Computed values

MgZnSi2Sb4 (space group No. 82) by AMSET without the carriers' screening of phonons (r2SCAN's bands fitted to HSE06's, with spin-orbit coupling) => AMSET hole drift mobility at T = 600 K 250 cm² V⁻¹ s⁻¹, Seebeck coefficient calculated with AMSET at 600 K and a hole concentration of 10¹⁹ cm⁻³ 322 μV K⁻¹, hole drift mobility along the second-best axis at T = 600 K from AMSET 232 cm² V⁻¹ s⁻¹, polar optical phonon scattering rate of holes in the pure crystal at 600 K 15.1 per ps, ratio of POP to total scattering rate for holes in the pristine crystal at T = 600 K 83 %, electrical conductivity σ computed with AMSET for 10¹⁹ cm⁻³ hole doping at 600 K 215 S/cm
YBiTe3 (space group No. 166), temperature: 600, bands: hse06, carriers: holes, doping: 19 by AMSET without the carriers' screening of phonons (r2SCAN's bands fitted to HSE06's, with spin-orbit coupling) => AMSET hole drift mobility at T = 600 K 3 cm² V⁻¹ s⁻¹, hole drift mobility along the second-best axis at T = 600 K from AMSET 4 cm² V⁻¹ s⁻¹, ratio of POP to total scattering rate for holes in the pristine crystal at T = 600 K 95 %, polar optical phonon scattering rate of holes in the pure crystal at 600 K 268.4 per ps, hole drift mobility μ computed using AMSET at a carrier density of 10¹⁹ cm⁻³ and 600 K 3 cm² V⁻¹ s⁻¹, electrical conductivity σ computed with AMSET for 10¹⁹ cm⁻³ hole doping at 600 K 8 S/cm
RuSi2 (space group Cmce) by AMSET without the carriers' screening of phonons (r2SCAN's bands fitted to HSE06's, with spin-orbit coupling) => AMSET hole drift mobility at T = 600 K 247 cm² V⁻¹ s⁻¹, peak thermoelectric power factor (PF) for holes calculated with AMSET at 600 K 8.8 μW/(cm K²), Seebeck coefficient calculated with AMSET at 600 K and a hole concentration of 10¹⁹ cm⁻³ 175 μV K⁻¹, maximum p-type thermoelectric figure of merit at 600 K (assumed κ_L) 0.40, hole drift mobility along the second-best axis at T = 600 K from AMSET 247 cm² V⁻¹ s⁻¹, polar optical phonon scattering rate of holes in the pure crystal at 600 K 30.9 per ps
Cu3Au3Ta2Te8 (space group No. 160), temperature: 600, bands: hse06, carriers: holes, doping: 19 by AMSET without the carriers' screening of phonons (r2SCAN's bands fitted to HSE06's, with spin-orbit coupling) => AMSET hole drift mobility at T = 600 K 126 cm² V⁻¹ s⁻¹, hole drift mobility along the second-best axis at T = 600 K from AMSET 131 cm² V⁻¹ s⁻¹, ratio of POP to total scattering rate for holes in the pristine crystal at T = 600 K 90 %, polar optical phonon scattering rate of holes in the pure crystal at 600 K 24.5 per ps, hole drift mobility μ computed using AMSET at a carrier density of 10¹⁹ cm⁻³ and 600 K 75 cm² V⁻¹ s⁻¹, electrical conductivity σ computed with AMSET for 10¹⁹ cm⁻³ hole doping at 600 K 120 S/cm